DFT results

Na4GeO4 (P-1), F on O's site, site 2i at 0.2 0.97 0.62, in the growth that favours it most by r²SCAN with HSE06 band edges -> formation energy with Fermi level at valence band top (charge +1) -1.83 eV, formation energy with Fermi level at valence band top (charge -1) 5.42 eV
Rb3Ac2BiS6 (C2/m), Sn on Bi's site, in the growth that favours it most by r²SCAN+rVV10 with HSE06 band edges -> formation energy with Fermi level at valence band top (charge +1) -0.72 eV, formation energy with Fermi level at valence band top (charge 0) 0.77 eV, formation energy with Fermi level at valence band top (charge -1) 2.39 eV
SrCaMgSbAs (Cmc21), Sr vacancy, in the growth that favours it most by r²SCAN+rVV10 with HSE06 band edges (remark: further charges may be stable) -> formation energy with Fermi level at valence band top (charge +2) 3.58 eV, formation energy with Fermi level at valence band top (charge +1) 4.27 eV, formation energy with Fermi level at valence band top (charge 0) 3.80 eV, formation energy with Fermi level at valence band top (charge -1) 3.89 eV, formation energy with Fermi level at valence band top (charge -2) 4.10 eV
Tb3CuSnS7 (P63), Tb vacancy, in the growth that favours it most by r²SCAN with HSE06 band edges -> formation energy with Fermi level at valence band top (charge +1) 2.52 eV, formation energy with Fermi level at valence band top (charge 0) 3.63 eV, formation energy with Fermi level at valence band top (charge -2) 4.65 eV, formation energy with Fermi level at valence band top (charge -3) 5.88 eV
C4H4BrN2NaO3 (C2/c), V_N center, Wyckoff position 8f (0.25, 0.49, 0.99), chemical potentials set by the host's decomposition products by r²SCAN+rVV10 with HSE06 band edges -> formation energy with Fermi level at valence band top (charge +1) 0.91 eV, formation energy with Fermi level at valence band top (charge 0) 2.39 eV, formation energy with Fermi level at valence band top (charge -1) 5.75 eV
La2NBr2F (Ibam), V_La center, at the allowed chemical potentials that minimize its formation energy by r²SCAN with HSE06 band edges (remark: further charges may be stable) -> formation energy with Fermi level at valence band top (charge +3) -0.55 eV, formation energy with Fermi level at valence band top (charge +2) 0.45 eV, formation energy with Fermi level at valence band top (charge +1) 2.30 eV, formation energy with Fermi level at valence band top (charge 0) 4.38 eV, formation energy with Fermi level at valence band top (charge -1) 6.79 eV
SbSiTe3 (R-3), F_Te center, at the allowed chemical potentials that minimize its formation energy by r²SCAN+rVV10 with HSE06 band edges -> formation energy with Fermi level at valence band top (charge +1) 0.92 eV, formation energy with Fermi level at valence band top (charge 0) 1.40 eV, formation energy with Fermi level at valence band top (charge -1) 2.68 eV
Ge(SeO3)2 (Pa-3), Ga_Ge center, at the allowed chemical potentials that minimize its formation energy by r²SCAN with HSE06 band edges -> formation energy with Fermi level at valence band top (charge +1) 1.30 eV, formation energy with Fermi level at valence band top (charge 0) 1.61 eV, formation energy with Fermi level at valence band top (charge -1) 2.78 eV
Sr2Bi2O2Se3 (C2/m), V_O center, at the allowed chemical potentials that minimize its formation energy by r²SCAN with HSE06 band edges (remark: further charges may be stable) -> formation energy with Fermi level at valence band top (charge +2) -0.06 eV, formation energy with Fermi level at valence band top (charge +1) 0.76 eV, formation energy with Fermi level at valence band top (charge 0) 1.43 eV
strontium magnesium fluoride (SrMgF4) (Cmc21), Sc_Mg center, at the allowed chemical potentials that minimize its formation energy by r²SCAN with HSE06 band edges -> formation energy with Fermi level at valence band top (charge +1) -6.77 eV, formation energy with Fermi level at valence band top (charge 0) 1.28 eV, formation energy with Fermi level at valence band top (charge -1) 9.96 eV, formation energy with Fermi level at valence band top (charge -2) 19.11 eV, formation energy with Fermi level at valence band top (charge -3) 28.97 eV
hafnium oxide (HfO2) (Pca21), Cu_i center, at the allowed chemical potentials that minimize its formation energy by r²SCAN with HSE06 band edges (remark: further charges may be stable) -> formation energy with Fermi level at valence band top (charge +3) -2.04 eV, formation energy with Fermi level at valence band top (charge +2) -1.37 eV, formation energy with Fermi level at valence band top (charge +1) 0.58 eV, formation energy with Fermi level at valence band top (charge 0) 5.50 eV, formation energy with Fermi level at valence band top (charge -1) 9.79 eV
wurtzite-derived Mg2SbN3 (Cmc21), V on Mg's site, in equilibrium with the phases into which the crystal would decompose by r²SCAN with HSE06 band edges (remark: further charges may be stable) -> formation energy with Fermi level at valence band top (charge -1) 6.99 eV
ZnWN2 (P63/mmc), V_N center, in equilibrium with the competing phases the host would decompose into by r²SCAN with HSE06 band edges -> formation energy with Fermi level at valence band top (charge +1) 1.96 eV, formation energy with Fermi level at valence band top (charge 0) 2.27 eV, formation energy with Fermi level at valence band top (charge -1) 2.74 eV, formation energy with Fermi level at valence band top (charge -2) 3.60 eV, formation energy with Fermi level at valence band top (charge -3) 4.59 eV
kesterite Ag2ZnSnTe4, Al_Sn center, at the allowed chemical potentials that minimize its formation energy by r²SCAN+rVV10 with HSE06 band edges -> formation energy with Fermi level at valence band top (charge 0) 0.41 eV, formation energy with Fermi level at valence band top (charge -1) 0.46 eV
fergusonite lutetium niobate, V_Lu center, at the allowed chemical potentials that minimize its formation energy by r²SCAN with HSE06 band edges (remark: further charges may be stable) -> formation energy with Fermi level at valence band top (charge +2) 3.77 eV, formation energy with Fermi level at valence band top (charge +1) 4.89 eV, formation energy with Fermi level at valence band top (charge 0) 6.09 eV, formation energy with Fermi level at valence band top (charge -1) 7.39 eV, formation energy with Fermi level at valence band top (charge -3) 10.05 eV
beta-gallium oxide (C2/m), N_i center, at the allowed chemical potentials that minimize its formation energy by r²SCAN with HSE06 band edges (remark: further charges may be stable) -> formation energy with Fermi level at valence band top (charge +3) 0.45 eV, formation energy with Fermi level at valence band top (charge +2) 1.94 eV, formation energy with Fermi level at valence band top (charge +1) 3.55 eV, formation energy with Fermi level at valence band top (charge 0) 5.68 eV, formation energy with Fermi level at valence band top (charge -1) 9.52 eV, formation energy with Fermi level at valence band top (charge -3) 18.21 eV
alpha-Bi2O3 (P21/c), Pb on Bi's site, site 4e at 0.02 0.18 0.36, in the growth that favours it most by r²SCAN with HSE06 band edges -> formation energy with Fermi level at valence band top (charge 0) 1.07 eV, formation energy with Fermi level at valence band top (charge -1) 1.77 eV
Ba3P6O6N8 (P-3), O vacancy, in equilibrium with the phases into which the crystal would decompose by r²SCAN with HSE06 band edges (remark: further charges may be stable) -> formation energy with Fermi level at valence band top (charge +2) -0.62 eV, formation energy with Fermi level at valence band top (charge +1) -0.09 eV, formation energy with Fermi level at valence band top (charge 0) 1.03 eV
Zn4V2O9 (P21), Al on Zn's site, site 2a at 0.28 0.7 0.39, in the growth that favours it most by r²SCAN with HSE06 band edges (remark: further charges may be stable) -> formation energy with Fermi level at valence band top (charge +1) -2.28 eV
Ca4Si2O7F2 (P21/c), Mn on Ca's site, site 4e at 0.03 0.08 0.32, in the growth that favours it most by r²SCAN with HSE06 band edges -> formation energy with Fermi level at valence band top (charge +2) -3.30 eV, formation energy with Fermi level at valence band top (charge +1) -2.19 eV, formation energy with Fermi level at valence band top (charge -1) 6.87 eV, formation energy with Fermi level at valence band top (charge -2) 13.59 eV
Ba2GaNbO6 (Fm-3m), Si on Ga's site, in the growth that favours it most by r²SCAN with HSE06 band edges (remark: further charges may be stable) -> formation energy with Fermi level at valence band top (charge +1) -1.23 eV, formation energy with Fermi level at valence band top (charge 0) 2.82 eV
Ca2MgO3 (P-3m1), F_O center, Wyckoff 2d, x = 1/3, y = 2/3, z = 0.85, chemical potentials most favourable to this defect by r²SCAN with HSE06 band edges -> formation energy with Fermi level at valence band top (charge +1) -3.57 eV, formation energy with Fermi level at valence band top (charge 0) 2.11 eV
LaSbS2Br2 (P21/c), F on S's site, site 4e at 0.16 0.07 0.81, in the growth that favours it most by r²SCAN+rVV10 with HSE06 band edges -> formation energy with Fermi level at valence band top (charge +1) -0.32 eV, formation energy with Fermi level at valence band top (charge 0) 1.27 eV, formation energy with Fermi level at valence band top (charge -1) 3.87 eV
Ag2GaAlTe4 (I-4), Ag_Ga center, at the allowed chemical potentials that minimize its formation energy by r²SCAN+rVV10 with HSE06 band edges (remark: further charges may be stable) -> formation energy with Fermi level at valence band top (charge -1) 1.35 eV, formation energy with Fermi level at valence band top (charge -2) 2.22 eV